Calculated properties

crystal  space group  method  result
MgMnP$_{4}$O$_{12}$  C2/c  r2SCAN+U  Pugh ratio (K/G) 1.64; longitudinal speed of sound 6.30 km/s; v$_{t}$ 3.66 km/s; Debye-averaged speed of sound 4.06 km/s; Debye temperature θ$_{D}$ 523 K; minimum lattice thermal conductivity 1.4 W/(m K)
LiNi$_{2}$AtO$_{6}$  R3  r2SCAN+U shifted to the HSE06 gap  calculated absorption onset energy minus bandgap 0.24 eV; photon energy hν at the 10 per micron onset of direct absorption 2.33 eV; direct-transition absorption coefficient α(589 nm) 2.7 per μm; limiting efficiency of a 0.5-micrometre-thick solar cell based on the direct absorption spectrum 22.4 %